At the r2SCAN with HSE06 band edges level, a Nd substitutional on Ag in AgKO (I4/mmm, no. 139) (remark: further charges may be stable) shows a zero phonon line (hole capture at charge +1) of 1.58 eV, a relaxation energy (hole capture at charge +1) of 0.82 eV, a mean phonon energy (hole capture at charge +1) of 16 meV, a lower bound on the Huang Rhys factor (hole capture at charge +1) of 50.4, a classical barrier to nonradiative capture (hole capture at charge +1) of 0.18 eV and an emission peak if radiative (hole capture at charge +1) of 0.76 eV.

According to r²SCAN, Ni3Zn2Ga (#164) has an absorption of a small sphere in water (400 to 700 nm) of 28 μm²/μm³ and an absorption of a small sphere in water (700 to 1350 nm) of 6.7 μm²/μm³.